{"formula": "V2CoIr2CuAl2", "sg": "P-4m2", "xc": "r²SCAN", "unit cell volume (Z = 1) [Å³]": 104.9}
{"formula": "MoO8Rb2", "sg": "P21/c", "xc": "r²SCANh", "unit cell volume (44 atoms) [Å³]": 706.6, "volume per atom [Å³]": 16.06}
{"formula": "Co2FeSi6", "sg": "P-3m1", "xc": "GGA-PBEsol", "unit cell volume [Å³]": 113.1, "number of formula units Z": 1}
{"formula": "antiperovskite CNi3Zn", "xc": "GGA-PBE", "unit cell volume (Z = 1) [Å³]": 53.61, "volume per atom [Å³]": 10.72}
{"formula": "monoclinic O3W", "sg": "P21/c", "xc": "r²SCAN", "unit cell volume (32 atoms) [Å³]": 429.1}
{"formula": "hexagonal Mn3Sn", "xc": "r²SCAN", "unit cell volume (Z = 2) [Å³]": 132.0}
{"formula": "Cu(OH)Br", "sg": "P21/c", "xc": "r²SCAN+rVV10", "unit cell volume (16 atoms) [Å³]": 234.7}
{"formula": "AsPtY", "sg": "P63/mmc", "xc": "r²SCAN", "unit cell volume (Z = 4) [Å³]": 242.3, "volume per atom [Å³]": 20.19}
{"formula": "Ti5Ir", "sg": "Cmmm", "xc": "r²SCAN", "unit cell volume [Å³]": 191.7, "number of formula units Z": 2}
{"formula": "CoF6LiPd", "sg": "P-31c", "xc": "r²SCAN", "unit cell volume [Å³]": 197.5, "number of atoms in the cell": 18}
{"formula": "Al2MoNi", "sg": "Cmmm", "xc": "HSE", "unit cell volume (Z = 2) [Å³]": 106.7, "volume per atom [Å³]": 13.34}
{"formula": "CsNaO2Pd", "sg": "C2/m", "xc": "HSE", "unit cell volume [Å³]": 394.2, "number of formula units Z": 4}
{"formula": "AgBi2Y", "sg": "P4/nmm", "xc": "r²SCAN", "unit cell volume (8 atoms) [Å³]": 211.7}
{"formula": "As2BaLi2Sr", "sg": "P-3m1", "xc": "SevenNet-l3i5 (machine-learned potential)", "unit cell volume [Å³]": 155.1, "number of formula units Z": 1, "volume per atom [Å³]": 25.86}
{"formula": "Cu2In2STe3", "sg": "C2", "xc": "HSE", "unit cell volume (16 atoms) [Å³]": 449.6}
{"formula": "Pb2As2S3Po2", "sg": "P-3m1", "xc": "rVV10", "unit cell volume [Å³]": 250.5, "number of atoms in the cell": 9, "volume per atom [Å³]": 27.83}
{"formula": "Co3NiSi8", "sg": "Pm-3m", "xc": "GGA-PBEsol", "unit cell volume [Å³]": 150.9, "number of formula units Z": 1, "volume per atom [Å³]": 12.57}
{"formula": "AlBiIn2P2", "sg": "P3m1", "xc": "GGA-PBE", "unit cell volume [Å³]": 169.8, "number of formula units Z": 1}
{"formula": "Co2FeMnN", "sg": "P4/mmm", "xc": "PET-OMat-S (machine-learned potential)", "unit cell volume (Z = 1) [Å³]": 52.33}
{"formula": "GeSn3W2", "sg": "Cm", "xc": "GGA-PBEsol", "unit cell volume [Å³]": 217.4, "number of formula units Z": 2, "volume per atom [Å³]": 18.11}
{"formula": "TiMn2", "sg": "P63/mmc", "xc": "r²SCAN", "unit cell volume [Å³]": 170.9, "number of atoms in the cell": 12}
{"formula": "IrSiY2", "sg": "Amm2", "xc": "rev-vdW-DF2", "unit cell volume (8 atoms) [Å³]": 173.5}
{"formula": "La3O14Ta2Y3", "sg": "C2", "xc": "r²SCAN", "unit cell volume [Å³]": 628.8, "number of atoms in the cell": 44}
{"formula": "AgBiCuK4Sb", "sg": "Cm", "xc": "GGA-PBEsol", "unit cell volume (16 atoms) [Å³]": 526.9}